r2SCAN+rVV10 gives MnZn2Ga2P4 (Cm) a unit cell volume of 1320 Å³ and a number of formula units Z of 8.
r2SCAN meta-GGA predicts that Pt2Cu5Ge (Pbam) has a unit cell volume (16 atoms) of 206.2 Å³.
r2SCAN meta-GGA predicts that K2Mo3Se7 (P321) has a volume of the conventional unit cell of 314.8 Å³, a number of formula units Z of 1 and a volume per atom of 26.23 Å³.
r2SCAN+rVV10 predicts that YbLu2Te4 (P2/m) has a conventional cell volume of 225.0 Å³, a number of formula units Z of 1 and a volume per atom of 32.15 Å³.
r2SCAN meta-GGA gives Sc3TeSe (P21/m) a conventional cell volume of 225.7 Å³, a number of formula units Z of 2 and a volume per atom of 22.57 Å³.
DFT (PBEsol) predicts that Pt2Pd3Zn2 (C2/m) has a conventional cell volume of 199.9 Å³ and a number of formula units Z of 2.
DFT (PBEsol) predicts that ZrSiAs (P4/nmm) has a conventional cell volume (6 atoms) of 105.9 Å³ and a volume per atom of 17.65 Å³.
r2SCAN+rVV10 gives Ta2MoAs (P4/nmm) a unit cell volume of 135.4 Å³, a number of atoms in the cell of 8 and a volume per atom of 16.92 Å³.
r2SCAN+D4 predicts that HgGa2Te2 (R-3m) has a unit-cell volume (hexagonal axes, Z = 3) of 477.6 Å³.
r2SCAN meta-GGA gives CeTh7 (Fm-3m) a unit cell volume (32 atoms) of 1014 Å³ and a volume per atom of 31.69 Å³.
r2SCAN+rVV10 predicts that Pb2HfTiO6 (P4/mmm) has a unit cell volume (10 atoms) of 129.5 Å³.
vdW-DF-cx predicts that Zn4P (Pm-3m) has a unit cell volume of 100.9 Å³ and a number of formula units Z of 1.
rev-vdW-DF2 predicts that Nb6InBi (Pm-3) has a conventional cell volume of 152.8 Å³, a number of formula units Z of 1 and a volume per atom of 19.10 Å³.
r2SCAN meta-GGA gives BiTiBO5 (C2/c) a unit cell volume of 345.6 Å³ and a number of formula units Z of 4.
DFT (PBEsol) gives HgZn4Te5 (R3m) a unit cell volume (hexagonal axes, 30 atoms) of 876.4 Å³ and a volume per atom of 29.21 Å³.
r2SCAN meta-GGA gives Nd13Co18H24 (P4/mmm) a unit cell volume of 740.3 Å³ and a number of atoms in the cell of 55.
HSE06+D3 gives HgZnB4C16N16 (P-3m1) a unit cell volume of 604.2 Å³, a number of atoms in the cell of 38 and a volume per atom of 15.90 Å³.
DFT (PBE) gives BaCdFeH6 (F-43m) a conventional cell volume of 402.0 Å³ and a number of formula units Z of 4.
PET-OMat-S (machine-learned potential) predicts that beta-strontium disilicide has a cell volume V (Z = 4) of 276.5 Å³.
r2SCAN meta-GGA gives TiPS (P4/nmm) a cell volume V (Z = 2) of 88.63 Å³ and a volume per atom of 14.77 Å³.
PET-OMat-S (machine-learned potential) predicts that Hf2InN (R-3m) has a volume of the conventional unit cell (hexagonal axes, 12 atoms) of 203.6 Å³.
r2SCAN meta-GGA predicts that ZnIn2GeN4 (I-42m) has a volume of the conventional unit cell of 214.1 Å³ and a number of atoms in the cell of 16.
BLYP gives CsHoZnTe3 (Cmcm) a volume of the unit cell (24 atoms) of 974.6 Å³.
OFR2 gives VCo2Zn (P4/mmm) a unit-cell volume of 45.41 Å³ and a number of atoms in the cell of 4.
DFT (PBEsol) predicts that BaAgBiSeS2 (Pm) has a conventional cell volume (12 atoms) of 316.2 Å³.
r2SCAN meta-GGA predicts that Li3BiSe3S (Cm) has a conventional cell volume (16 atoms) of 400.4 Å³.
DFT (PBE) gives CeW4B5 (Cmcm) a unit-cell volume (40 atoms) of 480.8 Å³ and a volume per atom of 12.02 Å³.
WC predicts that In3GaTe2S2 (F222) (remark: doubtful: the k-mesh, or the interpolation on it, may be too coarse) has a unit cell volume of 880.3 Å³ and a number of atoms in the cell of 32.
GFN1-xTB (tight binding) predicts that Al3InP2As2 (Pmm2) has a cell volume of 181.1 Å³, a number of atoms in the cell of 8 and a volume per atom of 22.64 Å³.
r2SCAN meta-GGA predicts that Ba3Sc2Te2O12 (P42/mcm) has a cell volume of 535.4 Å³, a number of atoms in the cell of 38 and a volume per atom of 14.09 Å³.
HISS+SOC predicts that AlB3AsSb3 (Pmm2) has a cell volume of 151.8 Å³ and a number of atoms in the cell of 8.
r2SCAN meta-GGA predicts that Pb2BiIn3S8 (C2/m) has a volume of the conventional unit cell (28 atoms) of 710.1 Å³.